At the DFT (PBEsol) level, Hf2ZrTiO8 (I-4) shows a volume of the unit cell of 259.4 Å³ and a number of formula units Z of 2.
At the PBEsol+D3(BJ) level, GaAlN2 (R3m) shows a cell volume (hexagonal axes) of 130.0 Å³ and a number of formula units Z of 3.
According to r2SCAN0, monoclinic Bi₇O₅F₁₁ (No. 5) (remark: it relaxed far from the starting structure) has a unit cell volume (46 atoms) of 676.7 Å³ and a volume per atom of 14.71 Å³.
At the r2SCAN+D3(BJ) level, rock-salt AgCl (No. 225) shows a cell volume (Z = 4) of 166.3 Å³ and a volume per atom of 20.79 Å³.